Calculated properties

We ran DFT-r2SCAN on Mg2RuSi (space group P63/mmc) and found that its σ_abs/V for a small spherical nanoparticle in water at λ = 400–700 nm is 18 μm²/μm³ and its σ_abs/V for a small spherical nanoparticle in water at λ = 700–1350 nm is 6.6 μm²/μm³.

We ran DFT-r2SCAN on CeFeSi (space group P4/nmm) and found that its σ_abs/V for a small spherical nanoparticle in water at λ = 400–700 nm is 17 μm²/μm³ and its σ_abs/V for a small spherical nanoparticle in water at λ = 700–1350 nm is 5.7 μm²/μm³.

We ran DFT-r2SCAN on cubic NbRh6Sc (space group #225) and found that its σ_abs/V for a small spherical nanoparticle in water at λ = 400–700 nm is 9.1 μm²/μm³ and its σ_abs/V for a small spherical nanoparticle in water at λ = 700–1350 nm is 3.0 μm²/μm³.

When Ta14AuS2 (space group R-3) is calculated with DFT-r2SCAN, the σ_abs/V for a small spherical nanoparticle in water at λ = 400–700 nm is 11 μm²/μm³ and the σ_abs/V for a small spherical nanoparticle in water at λ = 700–1350 nm is 3.8 μm²/μm³.

We ran DFT-r2SCAN on rhombohedral As2Ni3Sn2 (space group #166) and found that its σ_abs/V for a small spherical nanoparticle in water at λ = 400–700 nm is 12 μm²/μm³ and its σ_abs/V for a small spherical nanoparticle in water at λ = 700–1350 nm is 4.5 μm²/μm³.

When Ni3GaTe2 (space group P63/mmc) is calculated with r2SCAN+rVV10, the σ_abs/V for a small spherical nanoparticle in water at λ = 400–700 nm is 17 μm²/μm³ and the σ_abs/V for a small spherical nanoparticle in water at λ = 700–1350 nm is 9.9 μm²/μm³.

When Ba3Pd8Pt (space group R-3m) is calculated with DFT-r2SCAN, the σ_abs/V for a small spherical nanoparticle in water at λ = 400–700 nm is 15 μm²/μm³ and the σ_abs/V for a small spherical nanoparticle in water at λ = 700–1350 nm is 5.3 μm²/μm³.

When TiNi2Pd (space group P4/mmm) is calculated with DFT-r2SCAN, the σ_abs/V for a small spherical nanoparticle in water at λ = 400–700 nm is 7.0 μm²/μm³ and the σ_abs/V for a small spherical nanoparticle in water at λ = 700–1350 nm is 1.5 μm²/μm³.

When ScIr3Ge7 (space group R-3c) is calculated with DFT-r2SCAN, the σ_abs/V for a small spherical nanoparticle in water at λ = 400–700 nm is 7.9 μm²/μm³ and the σ_abs/V for a small spherical nanoparticle in water at λ = 700–1350 nm is 2.4 μm²/μm³.

When tetragonal AuBiMg4 (space group #123) is calculated with DFT-r2SCAN, the σ_abs/V for a small spherical nanoparticle in water at λ = 400–700 nm is 16 μm²/μm³ and the σ_abs/V for a small spherical nanoparticle in water at λ = 700–1350 nm is 10 μm²/μm³.

When Ga12Al6Sn (space group R-3m) is calculated with DFT-r2SCAN, the σ_abs/V for a small spherical nanoparticle in water at λ = 400–700 nm is 4.6 μm²/μm³ and the σ_abs/V for a small spherical nanoparticle in water at λ = 700–1350 nm is 1.2 μm²/μm³.

When Hf15In4Al (space group P4/mmm) is calculated with DFT-r2SCAN, the σ_abs/V for a small spherical nanoparticle in water at λ = 400–700 nm is 15 μm²/μm³ and the σ_abs/V for a small spherical nanoparticle in water at λ = 700–1350 nm is 4.0 μm²/μm³.

We ran DFT-r2SCAN on tetragonal AlTiZn2 (space group #123) and found that its σ_abs/V for a small spherical nanoparticle in water at λ = 400–700 nm is 16 μm²/μm³ and its σ_abs/V for a small spherical nanoparticle in water at λ = 700–1350 nm is 6.7 μm²/μm³.

When cubic Cu7Mn (space group #225) is calculated with DFT-r2SCAN, the σ_abs/V for a small spherical nanoparticle in water at λ = 400–700 nm is 19 μm²/μm³ and the σ_abs/V for a small spherical nanoparticle in water at λ = 700–1350 nm is 3.1 μm²/μm³.

When YGa2 (space group P6/mmm) is calculated with DFT-r2SCAN, the σ_abs/V for a small spherical nanoparticle in water at λ = 400–700 nm is 14 μm²/μm³ and the σ_abs/V for a small spherical nanoparticle in water at λ = 700–1350 nm is 6.9 μm²/μm³.

We ran DFT-r2SCAN on Ta2Ni3Si (space group P63/mmc) and found that its σ_abs/V for a small spherical nanoparticle in water at λ = 400–700 nm is 13 μm²/μm³ and its σ_abs/V for a small spherical nanoparticle in water at λ = 700–1350 nm is 3.8 μm²/μm³.

We ran DFT-r2SCAN on Mo4Co3 (space group P6/mmm) and found that its σ_abs/V for a small spherical nanoparticle in water at λ = 400–700 nm is 10 μm²/μm³ and its σ_abs/V for a small spherical nanoparticle in water at λ = 700–1350 nm is 2.8 μm²/μm³.

When hexagonal In2RuZr6 (space group #189) is calculated with DFT-r2SCAN, the σ_abs/V for a small spherical nanoparticle in water at λ = 400–700 nm is 14 μm²/μm³ and the σ_abs/V for a small spherical nanoparticle in water at λ = 700–1350 nm is 5.7 μm²/μm³.

When L10 MnPd (space group P4/mmm) is calculated with DFT-r2SCAN, the σ_abs/V for a small spherical nanoparticle in water at λ = 400–700 nm is 9.7 μm²/μm³ and the σ_abs/V for a small spherical nanoparticle in water at λ = 700–1350 nm is 2.2 μm²/μm³.

When tetragonal Ga3Ni2Pd (space group #123) is calculated with DFT-r2SCAN, the σ_abs/V for a small spherical nanoparticle in water at λ = 400–700 nm is 22 μm²/μm³ and the σ_abs/V for a small spherical nanoparticle in water at λ = 700–1350 nm is 9.1 μm²/μm³.

We ran DFT-r2SCAN on La3Ir2Al4 (space group C2/m) and found that its σ_abs/V for a small spherical nanoparticle in water at λ = 400–700 nm is 17 μm²/μm³ and its σ_abs/V for a small spherical nanoparticle in water at λ = 700–1350 nm is 4.9 μm²/μm³.

We ran DFT-r2SCAN on tetragonal Au3CuGe4Y2 (space group #115) and found that its σ_abs/V for a small spherical nanoparticle in water at λ = 400–700 nm is 15 μm²/μm³ and its σ_abs/V for a small spherical nanoparticle in water at λ = 700–1350 nm is 4.9 μm²/μm³.

We ran DFT-r2SCAN on orthorhombic Ag2Ga9Mg3 (space group #71) and found that its σ_abs/V for a small spherical nanoparticle in water at λ = 400–700 nm is 7.3 μm²/μm³ and its σ_abs/V for a small spherical nanoparticle in water at λ = 700–1350 nm is 2.6 μm²/μm³.

When LaRuPN (space group P4/nmm) is calculated with DFT-r2SCAN, the σ_abs/V for a small spherical nanoparticle in water at λ = 400–700 nm is 9.8 μm²/μm³ and the σ_abs/V for a small spherical nanoparticle in water at λ = 700–1350 nm is 7.6 μm²/μm³.